Q: What does PBE give for SnSiO₄ (Pmn2₁)?
A: The volume of the conventional unit cell is 122.7 Å³ and the number of formula units Z is 2.